First-principles data

formula  space group  case  method  calculated minimum direct band gap [eV]
triclinic C10H18Br2N4S2Sn  P-1  pressurized to 2 GPa  HSE06+D3(BJ)  4.569
tetragonal ordered Sn0.125Ge0.25Si0.625  I-42m  -  AM05  0.449